DFT results

PBEsol gives InGa<sub>4</sub>As<sub>3</sub>NSb [Cm] an E<sub>mix</sub> (ref. InGa<sub>4</sub>As<sub>4</sub>Sb and InGa<sub>4</sub>N<sub>4</sub>Sb, both Cm) of 37.68 meV/atom.